ScSbTe (space group I4/mmm) was studied in r2SCAN, where its unit cell volume equals 309.1 Å³ and its number of atoms in the cell equals 12.